{"formula": "Mg2Si", "sg": "Fm-3m", "xc": "r²SCANh", "maximum Gamma-point phonon wavenumber with the LO-TO correction [cm⁻¹]": 359, "longitudinal-optical (LO) phonon frequency at the Brillouin zone center [cm⁻¹]": 359, "observed": "zone-centre LO phonon = 350 cm⁻¹ (300 K, free-carrier Drude term subtracted, dispersive Fourier reflection spectroscopy)"}
{"formula": "tetragonal ErPO4", "xc": "HSE06", "maximum Gamma-point phonon wavenumber with the LO-TO correction [cm⁻¹]": 1208}
{"formula": "AlSb", "sg": "F-43m", "xc": "RPBE", "maximum Gamma-point phonon wavenumber with the LO-TO correction [cm⁻¹]": 316, "longitudinal-optical (LO) phonon frequency at the Brillouin zone center [cm⁻¹]": 316, "observed": "zone-centre LO phonon = 339.6 cm⁻¹ (zincblende, 300 K, infrared reflection or Raman)"}
{"formula": "fluorite-type BaF2", "xc": "B3LYP", "maximum Gamma-point phonon wavenumber with the LO-TO correction [cm⁻¹]": 330, "longitudinal-optical (LO) phonon frequency at the Brillouin zone center [cm⁻¹]": 330, "observed": "zone-centre LO phonon = 330 cm⁻¹ (fluorite, 80 K)"}
{"formula": "spinel Cr2ZnO4", "xc": "RPBE", "maximum Gamma-point phonon wavenumber with the LO-TO correction [cm⁻¹]": 627}
{"formula": "m-GaTe", "xc": "r²SCANh", "maximum Gamma-point phonon wavenumber with the LO-TO correction [cm⁻¹]": 287}
{"formula": "orthorhombic Cs2SO4", "xc": "HSE06", "maximum Gamma-point phonon wavenumber with the LO-TO correction [cm⁻¹]": 1180}